Calculated properties

[r²SCAN] Rb2TiBr5 [P4/mmm]: cell volume V (8 atoms) = 291.8 Å³, volume per atom = 36.48 Å³